First-principles data

Q: What does r2SCAN meta-GGA give for Ca at infinite dilution in CaN16Nb15 in Fmm2?
A: The dopant heat of solution ΔH_sol is -0.75 eV, the dopant ΔH_sol at saturation is 1.15 eV, the solute misfit volume ΔV is 3.8 Å^3 and the dopant–vacancy binding energy is 0.41 eV.